Crystal & Space group & Method & Unit cell volume (Z = 1) [Å³] \\
\hline
CsCl-type LiHg & Pm-3m & PBE & 37.26 \\